Calculated properties

orthorhombic Y2CaS4 [Pnma], Ca-site La (La(Ca)), in the growth that favours it most / r²SCAN with HSE06 band edges (remark: further charges may be stable) / energy of formation for net charge +1 with the electron chemical potential at the VBM -2.39 eV / energy of formation for net charge 0 with the electron chemical potential at the VBM 0.04 eV
NbI4 [Cmc21], I vacancy, site 8b at 0.24 0.24 0.84, in equilibrium with the phases into which the crystal would decompose / r²SCAN+rVV10 with HSE06 band edges / energy of formation for net charge +1 with the electron chemical potential at the VBM 0.23 eV / energy of formation for net charge 0 with the electron chemical potential at the VBM 0.86 eV
orthorhombic Hg2GeO4 [Fddd], Ge vacancy (V(Ge)), in equilibrium with the phases into which the crystal would decompose / r²SCAN+rVV10 with HSE06 band edges (remark: further charges may be stable) / energy of formation for net charge +3 with the electron chemical potential at the VBM 1.79 eV / energy of formation for net charge +2 with the electron chemical potential at the VBM 2.62 eV / energy of formation for net charge +1 with the electron chemical potential at the VBM 3.42 eV / energy of formation for net charge 0 with the electron chemical potential at the VBM 4.75 eV / energy of formation for net charge -1 with the electron chemical potential at the VBM 6.71 eV / energy of formation for net charge -2 with the electron chemical potential at the VBM 8.85 eV
titanite-type AlCaSiO4F, Al-site Ti (Ti(Al)), in the growth that favours it most / r²SCAN with HSE06 band edges / energy of formation for net charge +1 with the electron chemical potential at the VBM -2.91 eV / energy of formation for net charge -1 with the electron chemical potential at the VBM 6.79 eV / energy of formation for net charge -2 with the electron chemical potential at the VBM 13.88 eV / energy of formation for net charge -3 with the electron chemical potential at the VBM 21.07 eV
monoclinic Mo3Bi10O24 [C2], Mo on the Bi site (Mo(Bi)), site 4c at 0.24 0.48 0.81, in the growth that favours it most / r²SCAN with HSE06 band edges (remark: From another starting structure this defect rearranged the whole cell, so a lower form exists, its energies are upper limits, and its levels may be wrong) / energy of formation for net charge +3 with the electron chemical potential at the VBM -5.71 eV / energy of formation for net charge +2 with the electron chemical potential at the VBM -3.12 eV / energy of formation for net charge +1 with the electron chemical potential at the VBM -0.02 eV / energy of formation for net charge 0 with the electron chemical potential at the VBM 2.48 eV / energy of formation for net charge -1 with the electron chemical potential at the VBM 5.69 eV / energy of formation for net charge -2 with the electron chemical potential at the VBM 9.12 eV
tetragonal Y2O2Te [I4/mmm], H at an interstitial site (H(i)), in the growth that favours it most / r²SCAN with HSE06 band edges / energy of formation for net charge +1 with the electron chemical potential at the VBM 1.23 eV / energy of formation for net charge -1 with the electron chemical potential at the VBM 2.22 eV
monoclinic ordered Sc0.25Al0.75N [Cm], H at an interstitial site (H(i)), in the growth that favours it most / r²SCAN with HSE06 band edges / energy of formation for net charge +1 with the electron chemical potential at the VBM -1.07 eV / energy of formation for net charge -1 with the electron chemical potential at the VBM 5.03 eV
Zn2SnO4 [P4122], Sb on Sn's site, in the growth that favours it most / r²SCAN with HSE06 band edges (remark: further charges may be stable) / energy of formation for net charge +1 with the electron chemical potential at the VBM -2.91 eV
Sc2CF2 [P-3m1], interstitial C, in the growth that favours it most / r²SCAN+rVV10 with HSE06 band edges / energy of formation for net charge -2 with the electron chemical potential at the VBM 5.36 eV
tetragonal GaO [P4_12_12], O-site F (F(O)), in the growth that favours it most / r²SCAN with HSE06 band edges (remark: further charges may be stable) / energy of formation for net charge +1 with the electron chemical potential at the VBM -1.73 eV / energy of formation for net charge 0 with the electron chemical potential at the VBM 1.70 eV / energy of formation for net charge -1 with the electron chemical potential at the VBM 4.29 eV
triclinic ZrCaGeO5 [P-1], H at an interstitial site (H(i)), in the growth that favours it most / r²SCAN with HSE06 band edges / energy of formation for net charge +1 with the electron chemical potential at the VBM -2.72 eV / energy of formation for net charge -1 with the electron chemical potential at the VBM 5.92 eV
hexagonal Os2Mg4LiH13 [P6_3/mmc], Os on the Mg site (Os(Mg)), site 4e at 0 0 0.15, in equilibrium with the phases into which the crystal would decompose / r²SCAN with HSE06 band edges (remark: further charges may be stable) / energy of formation for net charge -2 with the electron chemical potential at the VBM 10.76 eV / energy of formation for net charge -3 with the electron chemical potential at the VBM 14.61 eV / energy of formation for net charge -4 with the electron chemical potential at the VBM 18.34 eV
tetragonal ordered Ge0.25Si0.75 [P-4m2], Si vacancy (V(Si)), site 1c at 0.5 0.5 0.5, in the growth that favours it most / r²SCAN with HSE06 band edges (remark: further charges may be stable) / energy of formation for net charge 0 with the electron chemical potential at the VBM 3.82 eV / energy of formation for net charge -1 with the electron chemical potential at the VBM 4.27 eV / energy of formation for net charge -2 with the electron chemical potential at the VBM 5.23 eV / energy of formation for net charge -3 with the electron chemical potential at the VBM 6.62 eV
TaON [C2/m], Co on Ta's site, site 4i at 0.19 0 0.8, in the growth that favours it most / r²SCAN with HSE06 band edges / energy of formation for net charge +2 with the electron chemical potential at the VBM 5.00 eV / energy of formation for net charge +1 with the electron chemical potential at the VBM 5.21 eV / energy of formation for net charge 0 with the electron chemical potential at the VBM 5.96 eV / energy of formation for net charge -1 with the electron chemical potential at the VBM 7.09 eV / energy of formation for net charge -2 with the electron chemical potential at the VBM 8.62 eV / energy of formation for net charge -3 with the electron chemical potential at the VBM 10.65 eV
antifluorite Be2C, C vacancy (V(C)), in the growth that favours it most / r²SCAN with HSE06 band edges (remark: further charges may be stable) / energy of formation for net charge +2 with the electron chemical potential at the VBM 0.79 eV / energy of formation for net charge +1 with the electron chemical potential at the VBM 2.36 eV
tetragonal BiMgBaF [P4/nmm], Bi on the F site (Bi(F)), in the growth that favours it most / r²SCAN+rVV10 with HSE06 band edges / energy of formation for net charge +1 with the electron chemical potential at the VBM 3.47 eV / energy of formation for net charge 0 with the electron chemical potential at the VBM 4.05 eV / energy of formation for net charge -1 with the electron chemical potential at the VBM 5.20 eV / energy of formation for net charge -2 with the electron chemical potential at the VBM 6.81 eV